DFT results

| formula | space group | method | remark | result |
|---|---|---|---|---|
| LiHfSc2 | P4/mmm | OFR2 | - | cell volume V (Z = 1) 90.17 Å³; volume per atom 22.54 Å³ |
| Zr2Ti3Sn5O15 | Pmm2 | DFT-r2SCAN | - | cell volume V 343.2 Å³; number of atoms in the cell 25 |
| Si2GeC | P-4m2 | OFR2 | - | cell volume V (Z = 1) 60.31 Å³ |
| Rh2LaB2N | I4/mmm | PET-OMAD-S (machine-learned potential) | - | cell volume V 148.6 Å³; number of atoms in the cell 12 |
| HgPd7 | Fm-3m | PET-MAD-S 1.6 (machine-learned potential) | - | cell volume V 496.5 Å³; number of formula units Z 4 |
| Ta5Se8 | C2/m | DFT-r2SCAN | - | cell volume V 553.3 Å³; number of atoms in the cell 26; volume per atom 21.28 Å³ |
| SiO4 | I4_1/amd | DFT-r2SCAN | - | cell volume V (Z = 4) 275.8 Å³ |
| Rh2AgCu3 | P4/mmm | SevenNet-l3i5 (machine-learned potential) | doubtful: it relaxed to a cell whose proportions differ from the given one's by over 8% | cell volume V (Z = 1) 82.51 Å³; volume per atom 13.75 Å³ |